Rb2Gd2Ti3O10 [I4/mmm] by PBE -> enthalpy of formation -2.92 eV/atom
RbInGa2 [C2] by r2SCAN -> ρ 5.03 g/cm^3, cohesion energy 2.43 eV/atom
LiIrB [Fddd] by r2SCAN -> solar absorptance of a flat surface 54 %, plasmonic figure of merit −ε′/ε″ at 633 nm 0.00, R(633 nm) 46 %, visible light transmittance of a film 10 nm thick 28 %, absolute reflectance anisotropy between polarizations at 633 nm 21 points, second-largest principal plasma energy ħω_p as a fraction of the largest 0.64
Ti6AlTlN2 [Fm-3m], neutral Al-site vacancy (V_Al), periodic cell with 40 atoms by optB86b-vdW (remark: doubtful: the average over energy may be far from the value at the Fermi level itself, and can even change the other way) -> density of states within about 0.4 eV of the Fermi energy 0.957 states/eV per atom
Fe4ZnB4 [P-4m2] by r2SCAN -> highest magnetic moment on any atom 2.10 μ_B, magnetization 1.14 T, magnitude of the spin polarization at the Fermi level 24 %, FM stabilisation energy against the most favourable competing order 6 meV per magnetic atom
Sn4As3I [R-3m] by r2SCAN+rVV10 -> ρ 6.43 g/cm^3, cohesion energy 3.17 eV/atom, N(EF) 0.471 per eV per atom
SrSiH6 [R-3m] by rev-vdW-DF2 -> total magnetic moment per atom 0.00 Bohr magnetons per atom
Ti2InC [P6_3/mmc], biaxially strained by +2% in the (0001) plane, cell otherwise fixed by PBEsol -> ⟨dNN⟩ 2.356 Å, min. Ti–1NN distance 2.131 Å, longest Ti–neighbour distance in the first coordination sphere 2.131 Å